First-principles data

crystal	space group	case	functional	remark	result
RuCu2Al3 (101)	P4/mmm	film thickness 14.2 Å	HSE06	-	DOS within ~0.2 eV of E_F 0.215 states/eV per atom
LiHSeO3 (lithium hydrogen selenite)	P2_12_12_1	-	r²SCAN	-	high-frequency dielectric constant 2.66; ionic dielectric constant 2.88; real part of the refractive index 1.63; birefringence magnitude 0.080; below-gap reflectance 0.057; electronic polarizability volume 6.28 Å³ per formula unit
Y3Ga4Ge2	P-62m	-	r²SCAN	-	Y-site V_zz 1.87 ×10²¹ V/m²; EFG asymmetry parameter η at the Y site 0.48; Ge-site V_zz -10.9 ×10²¹ V/m²; EFG asymmetry parameter η at the Ge site 0.00; magnitude of C_Q(Ge) 51.4 MHz; highest pure quadrupole resonance frequency of germanium 8.57 MHz
RuC4O4 (ruthenium tetracarbonyl)	Ibam	-	r²SCAN+rVV10 and r²SCAN	-	strongest IR peak position 2002 cm^-1; maximum IR mode intensity 2884 km/mol; total integrated IR intensity 7569 km/mol; highest infrared-active longitudinal optical mode frequency 2099 cm^-1
Ti2Pd3Pt	Cmmm	-	r²SCAN	-	shear modulus 81.7 GPa; Young's modulus 215 GPa; Poisson ratio (ν) 0.32; mass density 11.2 g/cm^3; hydrostatic bulk modulus 194 GPa; A^U 0.40
KEr(SO4)2 (potassium erbium double sulfate)	P2_1/c	300 K	r²SCAN	-	volumetric specific heat at constant volume 2.11 MJ/(m³ K)
C10H24CoN2O16S2	P-1	-	r²SCAN+U+rVV10	-	magnitude of C_Q(Co) 87.4 MHz; highest pure quadrupole resonance frequency of cobalt 16.7 MHz; S-site V_zz -0.77 ×10²¹ V/m²; EFG asymmetry parameter η at the S site 0.84; magnitude of C_Q(S) 1.29 MHz; highest pure quadrupole resonance frequency of sulfur 0.715 MHz
amorphous Bi55Pb45 oxide	-	-	r²SCAN+rVV10	a learned potential made the glass; the cells have voids	average Bi Born effective charge Z* 3.71 e; average O Born effective charge Z* -2.58 e; average Pb Born effective charge Z* 2.77 e